We ran r2SCAN+rVV10 on tetragonal Ba5SnI4 (space group No. 87) and found that its ε″ (interband, 0.5 eV) is 7.9, its ε″ (interband, 0.75 eV) is 2.4, its ε″ (interband, 1 eV) is 1.9, its ε″ (interband, 1.25 eV) is 4.0, its ε″ (interband, 1.5 eV) is 5.3 and its ε″ (interband, 2 eV) is 4.5. When Ga2Se5 (space group Pnnm) is calculated with r2SCANh (remark: without LO-TO splitting), the highest optical phonon frequency at Γ is 300 1/cm.